Simulation summary

ScAsS4 (I-4) by LDA (remark: doubtful: it relaxed to a cell whose proportions differ from the given one's by over 8%) => unit cell volume 258.0 Å³, number of formula units Z 2
CdNbCu4 (F-43m) by GGA-PBEsol => unit cell volume (Z = 4) 324.4 Å³
ordered HgS0.5Se0.25Te0.25 (Amm2) by HSE06 => unit cell volume (16 atoms) 465.6 Å³, volume per atom 29.10 Å³
Pd3Ge (Pbam) by r²SCAN => unit cell volume (Z = 12) 745.0 Å³
MgCo3Mn6O16 (P3m1) by GGA-PBEsol (remark: not the ground state; doubtful) => unit cell volume 257.7 Å³, number of formula units Z 1
V12GaGe3 (Pmmm) by r²SCAN => unit cell volume (Z = 1) 213.1 Å³, volume per atom 13.32 Å³
PtPd6Ag (Fm-3m) by EAM (force field) => unit cell volume 475.7 Å³, number of formula units Z 4, volume per atom 14.87 Å³
PtCdAg2 (P4mm) by MS0 => unit cell volume (Z = 1) 67.39 Å³
H2P2ZrO6 (P-3) by SevenNet-0+D3(BJ) (machine-learned potential) => unit cell volume 140.7 Å³, number of atoms in the cell 11, volume per atom 12.79 Å³
monoclinic indium monoselenide (C2/m) by rev-vdW-DF2 => unit cell volume 214.9 Å³, number of formula units Z 4
D019 Fe3Ga (P63/mmc) by LDA => unit cell volume (8 atoms) 88.66 Å³
Cd2SSe (Pmn21) by GGA-PBEsol => unit cell volume (8 atoms) 211.7 Å³
Zr2CN (R-3m) by PET-MAD-S 1.6 (machine-learned potential) => unit cell volume (hexagonal axes) 151.1 Å³, number of formula units Z 3
MoMn3As3 (P2/m) by r2SCAN+rVV10 => unit cell volume 462.0 Å³, number of atoms in the cell 28
TaOCl2Br (C2/m) by vdW-DF-C09 => unit cell volume 455.3 Å³, number of formula units Z 4, volume per atom 22.76 Å³
ordered Si0.5Ge0.5 (R3m) by GGA-PBEsol => unit cell volume (hexagonal axes, 24 atoms) 510.9 Å³, volume per atom 21.29 Å³
Zr2AlC MAX phase (P63/mmc) by r²SCAN => unit cell volume 139.1 Å³, number of atoms in the cell 8
GeBi2Sb2S7 (P3m1) by rVV10 => unit cell volume (12 atoms) 301.8 Å³
ordered LiGaS1.5Se0.5 (C2) by rMS-RPBEl => unit cell volume 346.5 Å³, number of atoms in the cell 16, volume per atom 21.66 Å³
CdScSbS (R3m) by B3PW91 => unit cell volume (hexagonal axes) 367.6 Å³, number of formula units Z 3
HfSn3S8 (Cm) by r2SCAN+D3(BJ) => unit cell volume 548.6 Å³, number of atoms in the cell 24
MgZn5Se6 (P-62m) by HSE06 => unit cell volume (12 atoms) 280.4 Å³
Pb2SO5 (C2/m) by r²SCAN => unit cell volume 501.5 Å³, number of atoms in the cell 32
LuAlO3 (LuAP) (Pmc21) by GGA-PBEsol => unit cell volume (10 atoms) 106.9 Å³
Ru2Cu3Al3 (P-6m2) by LDA => unit cell volume 110.6 Å³, number of formula units Z 1
LaAuAlGa5 (P4mm) by GGA-PBEsol => unit cell volume 157.6 Å³, number of atoms in the cell 8, volume per atom 19.70 Å³
Co3Ni5B4 (Amm2) by GGA-PBE => unit cell volume 209.5 Å³, number of formula units Z 2
TiS2 (titanium disulfide) (Pa-3) by vdW-DF2 => unit cell volume 232.5 Å³, number of atoms in the cell 12
In2AlPN4 (Pm) by PET-MAD-S 1.6 (machine-learned potential) => unit cell volume 111.1 Å³, number of formula units Z 1, volume per atom 13.88 Å³
wurtzite lanthanum nitride by MACE-MPA-0 (machine-learned potential) (remark: doubtful: it relaxed to a cell whose proportions differ from the given one's by over 8%) => unit cell volume (4 atoms) 86.88 Å³
CoO (cobalt(II) oxide) (Cmc21) by HSE06 (remark: doubtful: it relaxed to a cell whose proportions differ from the given one's by over 8%) => unit cell volume 95.35 Å³, number of formula units Z 4, volume per atom 11.92 Å³
Rb2PdBr4 (P4/mmm) by PET-OMat-S (machine-learned potential) => unit cell volume 278.7 Å³, number of formula units Z 1, volume per atom 39.81 Å³